{"formula": "MnSn3(PO4)4", "sg": "Pm", "xc": "r2SCAN+U", "mean atoms-in-molecules (AIM) charge on Mn [e]": 1.63, "mean atoms-in-molecules (AIM) charge on Sn [e]": 2.33, "mean atoms-in-molecules (AIM) charge on P [e]": 3.86, "mean atoms-in-molecules (AIM) charge on O [e]": -1.50}